Calculated properties

HSE06 hybrid DFT gives Ca2GaPN4 [Pmn2_1] a unit-cell volume of 210.1 Å³, a number of formula units Z of 2 and a volume per atom of 13.13 Å³.
r2SCAN+D3(BJ) gives Ta2TiSi3C6 [P3m1] a unit cell volume (12 atoms) of 143.3 Å³.
HSE06 hybrid DFT gives sodium tetraselenophosphate (Na3PSe4) [Pmn2_1] a unit cell volume (Z = 2) of 482.4 Å³.
r2SCAN+rVV10 gives LiBeSb [P6_3mc] a unit cell volume (Z = 2) of 100.7 Å³.
MACE-MPA-0 (machine-learned potential) predicts that γ-lead tetragermanate has a cell volume (Z = 2) of 371.0 Å³.
PET-MAD-S 1.6 (machine-learned potential) predicts that CGeSi8 [R3m] has a unit-cell volume (hexagonal axes) of 550.8 Å³, a number of atoms in the cell of 30 and a volume per atom of 18.36 Å³.
SevenNet-l3i5 (machine-learned potential) gives SnPtO4 [I4_1md] a cell volume V (Z = 4) of 288.6 Å³.
r2SCAN meta-GGA gives TiMnCoPt [F-43m] a unit cell volume of 226.9 Å³ and a number of formula units Z of 4.
rVV10+U predicts that Zn2Hg2Se2STe [Pm] has a unit-cell volume (8 atoms) of 221.0 Å³.
r2SCAN+D3(BJ) gives YNaSSe [Cmmm] a cell volume (16 atoms) of 376.6 Å³.
r2SCAN meta-GGA gives LaYCu2GeSi [P3m1] a cell volume (6 atoms) of 121.4 Å³.
SevenNet-0+D3(BJ) (machine-learned potential) gives MoOBr4 [P1] (remark: doubtful) a unit cell volume (Z = 1) of 146.5 Å³.
LDA+U predicts that rutile tin dioxide has a unit-cell volume (Z = 2) of 73.13 Å³.
SCAN+rVV10 predicts that In2BNSb2 [Cm] has a volume of the conventional unit cell (Z = 2) of 260.5 Å³.
DFT (PBEsol) predicts that La3MnFeSb3O14 [R-3m] has a conventional cell volume (hexagonal axes, Z = 3) of 870.2 Å³.
r2SCAN+U+rVV10 gives NiCl2F2 [P4/mbm] a cell volume V (Z = 2) of 168.4 Å³ and a volume per atom of 16.84 Å³.
PET-MAD-S 1.6 (machine-learned potential) gives orthorhombic tungsten diphosphide a unit cell volume (12 atoms) of 177.7 Å³.
MEAM (force field) predicts that beta-silicon carbide has a cell volume V (Z = 4) of 82.85 Å³.
r2SCAN meta-GGA gives CoNiAl2 [P4/mmm] a volume of the conventional unit cell (Z = 1) of 46.28 Å³.
DFT (PBEsol) gives TaNiPt [Pmmn] a unit cell volume (12 atoms) of 171.1 Å³ and a volume per atom of 14.26 Å³.
DFT (PBEsol) gives bismuth antimonate (BiSbO4) [P1] a volume of the conventional unit cell of 161.4 Å³ and a number of atoms in the cell of 12.
DFT-LDA predicts that Cu2AuAsSe4 [I-42m] has a cell volume (Z = 2) of 359.2 Å³.
r2SCAN+rVV10 predicts that Ba2SnGeSe5 [Cmc21] has a unit cell volume of 1066 Å³ and a number of atoms in the cell of 36.
r2SCAN+D3(BJ) gives Au3CuIn2Sn6 [P-3m1] a unit-cell volume of 285.2 Å³ and a number of atoms in the cell of 12.